Calculated properties

## CrTh2N3 (Immm)
DFT (r2SCAN) results
cell volume V (Z = 2): 175.7 Å³

## PbGe3 (P3m1)
PET-MAD-S 1.6 (machine-learned potential) results
conventional cell volume: 220.9 Å³
number of formula units Z: 2
volume per atom: 27.61 Å³

## tetragonal GeO2
DFT-PBE results
cell volume: 58.50 Å³
number of atoms in the cell: 6
volume per atom: 9.750 Å³

## Hf3O4 (I-4m2)
DFT (r2SCAN) results
volume of the conventional unit cell: 166.7 Å³
number of formula units Z: 2

## infinite-layer SrCuO2
r2SCAN-L results
conventional cell volume: 53.22 Å³
number of atoms in the cell: 4

## HgZnGe2Sb4 (I-4)
r2SCAN+rVV10 results
unit cell volume: 471.8 Å³
number of formula units Z: 2
volume per atom: 29.49 Å³

## CeNi4In (F-43m)
DFT (r2SCAN) results
cell volume V: 348.5 Å³
number of formula units Z: 4

## IrNiSi2 (Pmc21)
DFT-PBE results
unit-cell volume (Z = 2): 107.2 Å³

## MgAsSe3 (R-3)
HSE06+D3 results
unit cell volume (hexagonal axes, Z = 6): 758.4 Å³

## Li2Mo2O5(SeO3)2 (Pmn2_1)
r2SCAN+rVV10 results
conventional cell volume (Z = 12): 2599 Å³

## Tl2Hf3Se4Br6 (P-3)
r2SCAN+rVV10 results
unit cell volume: 880.5 Å³
number of formula units Z: 2
volume per atom: 29.35 Å³

## InGa3Se4Te2 (Cm)
DFT (r2SCAN) results
conventional cell volume: 580.2 Å³
number of formula units Z: 2
volume per atom: 29.01 Å³